{"compound": "Cs5ScTh(AsO4)4", "space_group": "P3m1", "method": "r²SCAN", "theoretical energy band gap [eV]": 4.05}
{"compound": "ZnAgF3", "space_group": "Cmcm", "system": "pressure: 16 GPa", "method": "LDA", "theoretical energy band gap [eV]": 1.07}